DFT results

formula  symmetry  system  theory  remark  result
MoRu₄Co (112̄0)  P6̄m2, hexagonal  8.1 Å thick layer  r2SCAN  -  mean nearest-neighbour distance 2.536 angstrom; vertical distance between the film's topmost and bottommost nuclei 6.772 angstrom; shortest nearest-neighbor distance 2.392 angstrom
Ba₃(BO₃)As (101̄3)  P6₃/mmc, hexagonal  terminated by half a layer of As, with BaO₃ beneath  r2SCAN  -  filled surface-state position with respect to the VB maximum 0.42 eV; E_CBM − ESS (lowest unoccupied surface state) 0.99 eV; mean of the two principal surface stresses (tension positive) 0.0 N/m
Mg₁₆Zn₁₂Sn  Cm, monoclinic  -  r2SCAN  -  Vzz at the Sn nucleus 6.92 ×10²¹ V/m²; quadrupole asymmetry parameter for tin 0.21
Au2Al2Se3Te  C2  -  PBEsol  doubtful  average electronic part of the relative permittivity 10.01; mean long-wavelength refractive index 3.164
beta-Si₃N₄  -  O_N–Si_N center  PBE0  the host may rearrange around O_N(0)  complex binding energy (energy released on pairing) for (O_N-Si_N)′ formed from O_N× + Si_N′ 0.93 eV
LaCuSe₂  P2₁/c, monoclinic  Mg_Cu, at the chemical potential limit most favorable to the defect  r2SCAN with HSE06 band edges  further charges may be stable  formation energy in the +1 charge state with the Fermi level at the valence band maximum 0.22 eV; formation energy in the 0 charge state with the Fermi level at the valence band maximum 1.93 eV
BaEu₂ZnO₅  Pnma, orthorhombic  -  r2SCAN  -  rigidity modulus 57.2 GPa; elastic modulus 149 GPa; Poisson's ratio (μ) 0.30; density ρ 7.48 g cm⁻³; bulk modulus 125 GPa; AU 0.62
ZnAl₁₀O₁₆  R3m, rhombohedral  N_O, Wyck. 9b, frac. coords. 0.15 0.85 0.27  r2SCAN with HSE06 band edges  further charges may be stable  FWHM at 300 K of the luminescence from electron capture by a centre of charge 0 0.85 eV